DFT results

According to r²SCAN, beta-Li₃PO₄ has an elongation of the equilibrium morphology of 1.54, a Wulff shape flatness of 1.16, a surface area fraction of the dominant form on the equilibrium crystal shape of 53 %, a mean surface energy of the equilibrium morphology of 0.67 J/m², a 5 nm particle formation energy of -2.531 eV per atom and a sphericity Ψ of the equilibrium particle shape of 0.85.
At the r²SCAN level, BaIrF6 (R-3) shows an elongation of the equilibrium morphology of 1.77, a Wulff shape flatness of 1, a surface area fraction of the dominant form on the equilibrium crystal shape of 73 %, a mean surface energy of the equilibrium morphology of 0.32 J/m², a 5 nm particle formation energy of -2.686 eV per atom and a sphericity Ψ of the equilibrium particle shape of 0.87.